First-principles data

With r²SCAN, we obtain for BaSrPb (space group Pnma) a unit cell volume (12 atoms) of 508.9 Å³.
With r²SCAN, we obtain for CsCl-type CaHg (space group Pm-3m) a unit cell volume of 53.08 Å³ and a number of atoms in the cell of 2.
Calculations on SnSi2 (space group I4/mmm) with PBE yield a unit cell volume (6 atoms) of 119.5 Å³ and a volume per atom of 19.92 Å³.
With PET-OMat-S+D3(BJ) (machine-learned potential), we obtain for InB3N4 (space group Imm2) a unit cell volume (16 atoms) of 185.4 Å³.
Calculations on IrGa4Al (space group I4/mcm) with HSE06 yield a unit cell volume of 400.5 Å³ and a number of formula units Z of 4.
With LDA, we obtain for InI (space group Cmcm) a unit cell volume (8 atoms) of 269.0 Å³.
Calculations on Ir4Rh4Zn4Al3In (space group P-42m) with PBEsol yield a unit cell volume of 218.4 Å³ and a number of formula units Z of 1.
With r²SCAN, we obtain for MgHfInC (space group P-6m2) a unit cell volume of 143.1 Å³, a number of atoms in the cell of 8 and a volume per atom of 17.89 Å³.
With r²SCAN+rVV10, we obtain for Y3MgN (space group Imma) a unit cell volume of 459.8 Å³ and a number of formula units Z of 4.
Calculations on Al3NPAs (space group P3m1) with PBEsol yield a unit cell volume of 210.4 Å³ and a number of atoms in the cell of 12.
Calculations on VOF (space group Pnma) with PBEsol yield a unit cell volume of 115.8 Å³, a number of atoms in the cell of 12 and a volume per atom of 9.653 Å³.
With r²SCAN, we obtain for LiCa4Ge2Si (space group I4/mcm) a unit cell volume of 830.1 Å³ and a number of formula units Z of 4.